Computed values

compound	symmetry	theory	cell volume [Å³]	number of atoms in the cell
YS2	C2/m, No. 12	r2SCAN	275.6	12